First-principles data

| crystal | symmetry | theory | occupied Pa 5f band center relative to the Fermi level [eV] | Te 5s orbital occupancy per atom | occupied Te 5s band center relative to the Fermi level [eV] | Te 5p orbital occupancy per atom | occupied Te 5p band center relative to the Fermi level [eV] |
|---|---|---|---|---|---|---|---|
| KAuPaTe4 | P21/m | r2SCAN+rVV10 | -1.51 | 1.8 | -11.42 | 4.3 | -2.91 |